## AgBa2La (P4mm)
r²SCAN results
ρλ along the worst axis: 993 ×10⁻¹⁶ Ω m²

## TlIH6 (R-3m)
r²SCAN results
E_f: 0.70 eV per atom

## GeCN3H6I3 (P21/c)
HSE results
calculated minimum direct band gap: 3.29 eV
calculated electronic band gap Eg with SOC included: 3.14 eV

## AuCu5Ga2Zn (Cmc21)
r²SCAN results
closest Cu–Cu contact distance: 2.48 angstrom
shortest Cu–Ga bond length: 2.48 angstrom
shortest Cu–Zn bond length: 2.50 angstrom
shortest Au–Ga bond length: 2.57 angstrom

## glassy Te0.59Sb0.27Ga0.09Ge0.05
r2SCAN+rVV10 results
remark: a learned potential made the glass
material density: 5.692 g/cm3
E: 23.991 GPa
mean coordination number ⟨r⟩: 2.813
average bond length d_avg: 2.813 angstrom
formation energy relative to the pure elements: -0.062 eV per atom

## S2Sc4Sn (Cmcm)
r2SCAN, harmonic results
r2SCAN frequency of the lowest optical mode at Γ (negative values denote imaginary frequencies): 64 cm-1
max. phonon frequency at q = 0 (r2SCAN, without NAC): 378 cm-1
r2SCAN minimum phonon frequency ω_min over cell-doubling modes (< 0 if imaginary): 41 cm-1
frequency of the most unstable phonon mode from r2SCAN (negative, or 0 if all modes are stable): 0 cm-1
ω_max (r2SCAN): 378 cm-1
⟨ωph⟩ (r2SCAN): 208 cm-1

## Am2O5S2Ti2 (I4/mmm)
r²SCAN results
remark: One compound that might be among its lowest competing phases, Am10OS14 (structure by analogy, space group I4_1/acd, with 100 atoms in its primitive cell), went uncalculated, so the energy above the hull may be too low
distance to the convex hull: 0.0 meV atom⁻¹

## K3WN3 (Cmcm)
r²SCAN results
electron effective mass: 0.55 m₀

## ZnMn2TeO6 (R3)
r2SCAN+U+rVV10 results
calculated bandgap: 1.15 eV

## Br6Rb4Sr (R-3c)
r2SCAN with spin–orbit coupling results
valence-band spin-splitting energy: 0.00 meV
valence-band spin-splitting coefficient α: 0.00 eV Å
conduction-band spin splitting: 0.00 meV
conduction-band spin-splitting constant α: 0.00 eV Å

## Ba3O6Te (Fm-3m)
r²SCAN results
atomic volume: 17.2 Å3/atom

## BiCu2Pd5Sr2 (P4/mbm)
r²SCAN results
DOS at EF with SOC: 0.20 per eV per atom

## GaKS2 (I-42d)
HSE results
electron effective mass: 0.36 m₀

## BMg2Pt2Rh4 (I4/mmm)
r²SCAN results
bulk modulus K: 203 GPa

## CoCuNiSn2 (P3m1), (11-20) biaxial strain, ε∥ = +2%, ε⊥ = 0
CHGNet 0.3.0 (machine-learned potential) results
softest optical mode frequency at q = 0 (negative if unstable): 61.21 cm-1

## beta-BH4K, hydrogen monovacancy
r2SCAN with HSE06 band edges results
unpaired-electron count n_unp at a net charge of +1: 0.00
unpaired-electron count n_unp at a net charge of 0: 1
unpaired-electron count n_unp at a net charge of -1: 0.00

## Ag4Bi2O5(100) slab (Pnna), O termination above Ag
r²SCAN results
filled surface-state position with respect to the VB maximum: 0.63 eV
tensile surface stress τ averaged over in-plane directions: 0.2 N/m

## NbPSeTe3 (P-1)
r2SCAN+rVV10 results
remark: the magnetic order is undecided
net spin moment: 0.12 μB per atom

## KFe(SeO4)2 (R-3)
r2SCAN+U shifted to the HSE06 gap results
refractive index n (λ → ∞): 1.77
electronic contribution to the dielectric constant: 3.14
n at 589 nm: 1.81
double refraction at long wavelengths: 0.001
birefringence Δn at 589 nm: 0.002
Abbe's number: 26

## SiO2 (P212121)
HSE results
calculated bandgap: 7.50 eV
experiment: SiO2 (phase not stated): band gap = 9.0 eV (300 K)

## rock-salt BaSe (Fm-3m), Y on Ba's site, in the growth that favours it most
r2SCAN+rVV10 with HSE06 band edges results
ΔEf(q = +1) with the Fermi energy at the VBM: -2.29 eV
ΔEf(q = 0) with the Fermi energy at the VBM: 0.48 eV

## BaS3 (P-421m), (100) surface, ending in S over BaS
r2SCAN+rVV10 results
outward relaxation of surface S atoms relative to the slab center: 0.04 angstrom

## SrHg (110)/Bi2MoO6 (100)
r2SCAN+rVV10 results
remark: this method failed a lab check: work of separation
W_sep: 1.73 J m-2

## MnRuIr6 (P-6m2)
r²SCAN results
largest sphere-integrated spin magnetic moment: 3.53 μ_B